## Rb₂SeI₂Br₄ (I4/m, tetragonal)
r2SCAN+rVV10 shifted to the HSE06 gap results
no(589 nm): 2.69
c-axis refractive index at 589 nm: 3.55

## Rb₂MnI₅ (rubidium manganese iodide) (I4mm, tetragonal)
r2SCAN+SOC results
anisotropy constant K: 0.67 MJ/m³
magneto-crystalline anisotropy energy E_MCA: 1.5 meV per magnetic atom
spin magnetization μ₀M: 0.13 T

## Pd5InS (P4/mmm)
r2SCAN results
phonon energy at 50% accumulation of the 77 K electrical resistivity: 12 meV

## ScMgB (scandium magnesium boride) (P-3m1, trigonal)
r2SCAN+rVV10 results
ΔEf: -0.45 eV/atom

## CaRh₆P₄ (calcium rhodium phosphide) (P-6m2, hexagonal)
r2SCAN results
Ca 3d projected DOS at the Fermi level (states/eV per Ca atom): 0.19
Rh 4d projected DOS at the Fermi level (states/eV per Rh atom): 0.60
P 3p projected DOS at the Fermi level (states/eV per P atom): 0.27

## HgTh₂N₂ (mercury thorium nitride) (I4/mmm, tetragonal)
HSE06 results
theoretical band gap including spin-orbit coupling: 0.00 eV

## Rb₂InSb₂ (rubidium indium antimonide) (C2/m, monoclinic)
r2SCAN+rVV10 results
total DOS at the Fermi energy calculated with SOC: 0.25 per eV per atom

## CuHg₂AlS₄ (copper mercury aluminum sulfide) (I-4, tetragonal), electrons as charge carriers
r2SCAN+SOC results
remark: The undoped crystal's own electrons and holes change the coefficient by 10 μV/K or more up to 10¹⁸ per cm³ at 600 K and up to 10¹⁹ at 900 K, and the second set's often at heavier doping and lower temperature too. Those values hang on the gap, and on giving electrons and holes the same relaxation time. r2SCAN usually makes a gap too narrow. HSE06 gives these bands a gap of 1.33 eV
largest ratio of power factor to scattering time at 300 K: 1.3 ×10¹⁰ W/(m K² s)
largest ratio of power factor to scattering time at 600 K: 3.6 ×10¹⁰ W/(m K² s)
largest ratio of power factor to scattering time at 900 K: 6.6 ×10¹⁰ W/(m K² s)

## Ba₂Cu₂O₃ (barium copper oxide) (C2/m, monoclinic)
AK13 results
one-third of the trace of the high-frequency dielectric tensor: 3.863
directionally averaged long-wavelength refractive index: 1.966

## Sc-Co-Ni compound Sc₆CoNi (Pmmm, orthorhombic), under uniaxial strain of +1.2% in the [010] direction
PBEsol results
magnetization M: 0.07 μB per atom

## KAc₂RuO₅ (potassium actinium ruthenium oxide) (P4/mbm, tetragonal)
r2SCAN results
principal EFG component Vzz at the K site: -1.71 ×10²¹ V/m²
electric field gradient asymmetry η at the potassium nucleus: 0.00
absolute value of the nuclear quadrupole coupling constant of potassium: 2.49 MHz
highest zero-field quadrupole resonance frequency of the K nuclei: 1.25 MHz
principal EFG component Vzz at the Ac site: 22.7 ×10²¹ V/m²
electric field gradient asymmetry η at the actinium nucleus: 0.24

## Au-Ga-Sn compound Au₃GaSn (P2₁/m, monoclinic), (010) facet, 8.4-Å-thick slab
PBEsol results
theoretical energy gap: 0.00 eV

## La3CoWO6S3 (P63/m)
r2SCAN results
theoretical smallest same-k valence-to-conduction gap with SOC: 1.33 eV

## Co-Pd-Cu compound CoPdCu (Imm2, orthorhombic)
HSE06 results
remark: doubtful: it relaxed to a cell whose proportions differ from the given one's by over 8%
average volume per atom: 13.4 Å³ per atom

## VF5 (P212121)
HSE06 results
theoretical energy gap: 4.98 eV

## Zr₂TiNi₄Sb₄ (zirconium titanium nickel antimonide) (I-42m, tetragonal), absolute temperature 300 K
r2SCAN results
frequency at 50% cumulative lattice thermal conductivity for 100 nm grains: 73 cm-1
frequency at 90% cumulative lattice thermal conductivity for 100 nm grains: 164 cm-1

## potassium cyanide (KCN) (Pmmn, orthorhombic)
r2SCAN+D3(BJ) results
remark: without LO-TO splitting
maximum zone-center phonon frequency (no LO-TO splitting): 2146 cm-1

## Na₂BaTiO₄ (sodium barium titanium oxide) (I-42m, tetragonal)
r2SCAN results
formation energy relative to the convex hull: 7 meV/atom
cohesive energy per atom: 5.26 eV/atom
volumetric mass density: 4.04 g/cm³

## KGdPdO₃ (potassium gadolinium palladium oxide) (C2/m, monoclinic), neutral Gd vacancy, periodic cell with 36 atoms
r2SCAN results
remark: doubtful
net magnetic moment of the simulation cell (spin only): 35.29 Bohr magnetons
max. atomic spin moment ms: 6.747 Bohr magnetons

## Sc-Ag compound ScAg₅ (P4/mmm, tetragonal), Li atom occupying an Ag lattice site (next to 9 Ag and 1 Sc), substitution level 1/20
HSE06 results
DOS within ~0.4 eV of EF: 0.346 states/eV per atom

## SrSc(PO₄)₂ (C2/m, monoclinic)
r2SCAN results
principal EFG component Vzz at the Sr site: 5.75 ×10²¹ V/m²
electric field gradient asymmetry η at the strontium nucleus: 0.73
absolute value of the nuclear quadrupole coupling constant of strontium: 42.4 MHz
highest zero-field quadrupole resonance frequency of the Sr nuclei: 6.75 MHz
principal EFG component Vzz at the Sc site: -3.72 ×10²¹ V/m²
electric field gradient asymmetry η at the scandium nucleus: 0.39

## Ir-Sn compound IrSn₄ (Ccce, orthorhombic), under uniaxial strain of -1% in the [001] direction
r2SCAN results
cell length a: 6.363 Å
b lattice parameter: 11.65 Å
cell parameter along the c axis: 6.241 Å
volumetric mass density: 9.581 g/cm³
average distance from each atom to its closest neighbor: 2.757 Å
distance from iridium to the closest atom in its first coordination shell: 2.757 Å

## hexagonal sodium phosphide, p-type carriers
HSE06+SOC results
thermoelectric power at 600 K and a carrier density of 1e+18 cm⁻³: 766 μV/K
thermoelectric power at 600 K and a carrier density of 1e+19 cm⁻³: 568 μV/K
thermoelectric power at 600 K and a carrier density of 1e+20 cm⁻³: 370 μV/K
thermoelectric power at 600 K and a carrier density of 1e+21 cm⁻³: 183 μV/K

## RhTaO₄ (rhodium tantalum oxide) (I4₁md, tetragonal)
the study of doping limits (r2SCAN, against HSE06's band edges) results
p-type dopability limit above the valence band edge: 0.70 eV
n-type pinning energy below the CBM: 1.08 eV
min(n-type doping limit below CBM, p-type doping limit above VBM): 0.70 eV

## La₄O (lanthanum oxide) (Pm-3m, cubic)
PBEsol results
lowest zone-centre optic mode frequency (negative when imaginary): 76.42 cm-1
e-ph coupling constant: 0.946
electron mean free path at 300 K: 2.752 nm

## tetragonal calcium titanate, strained +0.75% in shear between [100] and [001]
HSE06+BSE results
EB of the lowest-lying direct exciton: 0.488 eV
refractive index n at 589 nm with electron-hole interaction: 2.473
measured: unstrained CaTiO3 (perovskite, optically isometric): refractive index 2.38 (at 589 nm, stabilised by a few per cent calcium aluminate in solid solution)

## ordered Ba₀.₇₅Ca₀.₂₅Se (P4/mmm, tetragonal), uniaxial [110] strain of -4.5%, laterally clamped
PBEsol results
remark: without LO-TO splitting
maximum zone-center phonon frequency (no LO-TO splitting): 187 cm-1

## SrMnOS (Pnma)
r2SCAN results
average volume per atom: 20.1 Å³ per atom

## Fe3AlInSi3 (P-1), +2% biaxial strain in the (001) plane, other dimensions held
PBEsol results
remark: doubtful: the gap is so narrow that the bands may be crossed or inverted
theoretical energy gap: 0.09 eV

## KTi₃Si₂O(PO₄)₆ (P-31c, trigonal)
r2SCAN+U results
number of 3p electrons per potassium atom in filled states: 6.0
occupied K 3p band centre relative to EF: -14.67 eV
number of 3d electrons per titanium atom in filled states: 1.9
occupied Ti 3d band centre relative to EF: -6.07 eV
number of 3p electrons per silicon atom in filled states: 0.9
occupied Si 3p band centre relative to EF: -9.15 eV

## Cs₂KVBr₆ (cesium potassium vanadium bromide) (Fm-3m, cubic), in the ferromagnetic phase
PBEsol+SOC results
max. atomic spin moment ms: 1.890 Bohr magnetons
largest single-atom μ_orb (magnitude): 0.131 Bohr magnetons

## Zn₂Ni₃O₈ (zinc nickel oxide) (C2/m, monoclinic)
r2SCAN+U shifted to the HSE06 gap results
principal refractive index at 589 nm (4° from a): 2.96
nb(589 nm): 3.15
refractive index at 589 nm for light polarized nearly perpendicular to the ab plane: 3.28